orthorhombic BaSiOS2 (No. 19)
functional: GGA-PBE
magnetic moment: 0.00 μB per formula unit

Cu4Si4As4SeS3 (R3m)
functional: HSE
magnetic moment: 0.00 μB per formula unit

tetragonal Co3YPu4 (No. 140)
functional: BEEF-vdW
remark: doubtful; another spin order may be lower
magnetic moment: 21.24 μB per formula unit

cubic FeNi (No. 221)
functional: r²SCAN
magnetic moment: 3.74 μB per formula unit

CuZnAs (F-43m)
functional: HSE
magnetic moment: 0.00 μB per formula unit

orthorhombic VTi4N5 (No. 71)
functional: r²SCAN
magnetic moment: 0.00 μB per formula unit

rhombohedral Sn4Pt2Co (No. 166)
functional: r²SCAN
magnetic moment: 0.00 μB per formula unit

triclinic RuSr16Si7O32 (No. 1)
functional: r2SCAN0
magnetic moment: 2.00 μB per formula unit

triclinic FeLiNaF5 (No. 2)
functional: PBE+U
magnetic moment: 0.00 μB per formula unit

tetragonal InCoMn2 (No. 99)
functional: SCAN
remark: another spin order may be lower
magnetic moment: 8.72 μB per formula unit

monoclinic Al5NiCo (No. 8)
functional: optB88-vdW
magnetic moment: 0.46 μB per formula unit

monoclinic Al4SiO8 (No. 14)
functional: r²SCAN
magnetic moment: 0.00 μB per formula unit

tetragonal IrRuTeO6 (No. 102)
functional: r2SCAN+rVV10
magnetic moment: 0.00 μB per formula unit

monoclinic Bi2Au3K2Cs (No. 12)
functional: r2SCAN+rVV10
magnetic moment: 0.00 μB per formula unit

orthorhombic AlMnV2Zr2 (No. 63)
functional: r²SCAN
magnetic moment: 0.00 μB per formula unit

AgVI3 (C2/m)
functional: r2SCAN+U+rVV10
remark: the magnetic order is undecided
magnetic moment: 0.00 μB per formula unit

orthorhombic Fe4V8Y (No. 69)
functional: GGA-PBE
magnetic moment: 0.00 μB per formula unit

rhombohedral PtMn3N (No. 166)
functional: r²SCAN
magnetic moment: 0.00 μB per formula unit

rhombohedral CrTi3N4 (No. 166)
functional: rMS-RPBEl
remark: another spin order may be lower
magnetic moment: 2.08 μB per formula unit

orthorhombic CrAlCa2O5 (No. 46)
functional: r2SCAN+U
magnetic moment: 0.00 μB per formula unit

monoclinic Ga2MgTe4 (No. 4)
functional: r2SCAN+rVV10
magnetic moment: 0.00 μB per formula unit

monoclinic Ba2BP2 (No. 12)
functional: r²SCAN
magnetic moment: 0.00 μB per formula unit

tetragonal TaBaRbO4 (No. 129)
functional: r²SCAN
magnetic moment: 0.00 μB per formula unit

hexagonal Au3Pd2Y3 (No. 189)
functional: r2SCAN+rVV10
magnetic moment: 0.00 μB per formula unit